* Bi3La2Ba2 (space group I213): DFT (PBE) unit cell volume (28 atoms) 1076 Å³
* Sn2C3Si3 (space group Pm): DFT-LDA unit cell volume 129.8 Å³, number of formula units Z 1
* KSr2Bi6 (space group Cmcm): r2SCAN meta-GGA unit cell volume (Z = 4) 1254 Å³
* NbCoSr4O8 (space group Cmmm): r2SCAN+U unit cell volume 376.0 Å³, number of atoms in the cell 28
* body-centered cubic silver orthophosphate: DFT (PBEsol) unit cell volume (Z = 2) 213.0 Å³
* rock-salt ZnS (space group Fm-3m): DFT (PBEsol) unit cell volume 126.3 Å³, number of formula units Z 4
* orthorhombic antimony sulfide: PET-OMat-S+D3(BJ) (machine-learned potential) unit cell volume 467.5 Å³, number of formula units Z 4
* ScAgCs2Cl6 (space group Fm-3m): LAK unit cell volume (Z = 4) 1171 Å³